Q: What does r2SCAN give for half-Heusler TiCoSb?
A: The unit-cell volume (Z = 4) is 200.6 Å³.

Q: What does PET-OMAD-S (machine-learned potential) give for Zn$_{3}$HgS$_{3}$Se [Amm2, orthorhombic]?
A: The unit-cell volume is 342.4 Å³ and the number of formula units Z is 2.